We ran DFT (r2SCAN) on CsSnBi (C2221) and found that its maximum directional lattice thermal conductivity at 300 K from the Boltzmann transport equation with r2SCAN is 0.27 W m⁻¹ K⁻¹. We ran DFT (r2SCAN) on CuMg30AlO32 (P4/mmm, tetragonal) and found that its maximum directional lattice thermal conductivity at 300 K from the Boltzmann transport equation with r2SCAN is 21.62 W m⁻¹ K⁻¹. We ran DFT (r2SCAN) on Tl2Ag2HgZn3As4Se12 (P1) and found that its maximum directional lattice thermal conductivity at 300 K from the Boltzmann transport equation with r2SCAN is 0.30 W m⁻¹ K⁻¹. When Li2CaO2 (P-3m1, trigonal) (temperature: 300, grain: 20) is calculated with DFT (r2SCAN), the maximum directional lattice thermal conductivity at 300 K from the Boltzmann transport equation with r2SCAN is 9.72 W m⁻¹ K⁻¹, the isotopically pure average lattice thermal conductivity at 300 K (r2SCAN, BTE) is 9.40 W m⁻¹ K⁻¹, the Γ_4ph/Γ_total of heat-carrying phonons at 300 K (r2SCAN, BTE) is 7.4 %, the phonon mean free path at 50% cumulative lattice thermal conductivity at 300 K (BTE, r2SCAN) is 22.7 nm, the lattice thermal conductivity along the a axis at 300 K from the Boltzmann transport equation with r2SCAN is 9.72 W m⁻¹ K⁻¹ and the κL along b at 300 K (r2SCAN, phonon BTE) is 9.72 W m⁻¹ K⁻¹. We ran DFT (r2SCAN) on Ti(CO3)2 (Pa-3, cubic) (temperature: 300, grain: 20) and found that its maximum directional lattice thermal conductivity at 300 K from the Boltzmann transport equation with r2SCAN is 1.27 W m⁻¹ K⁻¹, its isotopically pure average lattice thermal conductivity at 300 K (r2SCAN, BTE) is 1.27 W m⁻¹ K⁻¹, its Γ_4ph/Γ_total of heat-carrying phonons at 300 K (r2SCAN, BTE) is 37.0 %, its phonon mean free path at 50% cumulative lattice thermal conductivity at 300 K (BTE, r2SCAN) is 1.9 nm, its lattice thermal conductivity along the a axis at 300 K from the Boltzmann transport equation with r2SCAN is 1.27 W m⁻¹ K⁻¹ and its κL along b at 300 K (r2SCAN, phonon BTE) is 1.27 W m⁻¹ K⁻¹. When Zr2(BO4)(PO4) (I-4m2, tetragonal) (temperature: 300) is calculated with DFT (r2SCAN), the maximum directional lattice thermal conductivity at 300 K from the Boltzmann transport equation with r2SCAN is 19.11 W m⁻¹ K⁻¹, the isotopically pure average lattice thermal conductivity at 300 K (r2SCAN, BTE) is 16.97 W m⁻¹ K⁻¹, the Γ_4ph/Γ_total of heat-carrying phonons at 300 K (r2SCAN, BTE) is 4.0 %, the phonon mean free path at 50% cumulative lattice thermal conductivity at 300 K (BTE, r2SCAN) is 79.1 nm, the lattice thermal conductivity along the a axis at 300 K from the Boltzmann transport equation with r2SCAN is 15.56 W m⁻¹ K⁻¹ and the κL along b at 300 K (r2SCAN, phonon BTE) is 15.56 W m⁻¹ K⁻¹. We ran DFT (r2SCAN) on Be5Ge2Si3N10 (P-4m2) (temperature: 300) and found that its maximum directional lattice thermal conductivity at 300 K from the Boltzmann transport equation with r2SCAN is 177.14 W m⁻¹ K⁻¹, its isotopically pure average lattice thermal conductivity at 300 K (r2SCAN, BTE) is 163.98 W m⁻¹ K⁻¹, its Γ_4ph/Γ_total of heat-carrying phonons at 300 K (r2SCAN, BTE) is 2.0 %, its phonon mean free path at 50% cumulative lattice thermal conductivity at 300 K (BTE, r2SCAN) is 96.9 nm, its lattice thermal conductivity along the a axis at 300 K from the Boltzmann transport equation with r2SCAN is 177.14 W m⁻¹ K⁻¹ and its κL along b at 300 K (r2SCAN, phonon BTE) is 177.14 W m⁻¹ K⁻¹. When PrGaO3 (Pnma, orthorhombic) is calculated with DFT (r2SCAN), the maximum directional lattice thermal conductivity at 300 K from the Boltzmann transport equation with r2SCAN is 6.56 W m⁻¹ K⁻¹ and the κL(isotopically pure)/κL(natural) − 1 (r2SCAN, 300 K) is 0.41 %. We ran DFT (r2SCAN) on YV3O9 (P21/m, monoclinic) and found that its maximum directional lattice thermal conductivity at 300 K from the Boltzmann transport equation with r2SCAN is 2.62 W m⁻¹ K⁻¹.